Calculated properties

According to HSE06 hybrid DFT, the point defect $\mathrm{Nb_{Ga}}$ in Sr$_2$GaNbO$_6$ (No. 87) has a transition level above valence band (+2/+1) of 3.81 eV, a transition level below conduction band (+2/+1) of 1.14 eV, a transition level above valence band (+1/0) of 4.09 eV, a transition level below conduction band (+1/0) of 0.87 eV, a transition level above valence band (0/-1) of 4.26 eV and a transition level below conduction band (0/-1) of 0.70 eV.